Compound; Symmetry; Functional; Result
HfWC; P3m1; PBE; "cell volume 42.44 Å³; number of formula units Z 1"
Lu2Se3; Cmcm; r2SCAN; "cell volume 489.6 Å³; number of atoms in the cell 20"
HfAs2; Pnnm; r2SCAN; cell volume (Z = 8) 461.3 Å³
Ga3As2Sb; Pmn21; r2SCAN; "cell volume (12 atoms) 296.0 Å³; volume per atom 24.67 Å³"
InScLuMg; F-43m; PBEsol; "cell volume (Z = 4) 364.8 Å³; volume per atom 22.80 Å³"
ordered Hg0.6Zn0.4S; R3m; r2SCAN; "cell volume (hexagonal axes) 700.8 Å³; number of atoms in the cell 30"
wurtzite ZnS; P63mc; PET-OMat-S (machine-learned potential); "cell volume 80.91 Å³; number of atoms in the cell 4; volume per atom 20.23 Å³"
LaYPt4; F-43m; r2SCAN; cell volume (Z = 4) 463.4 Å³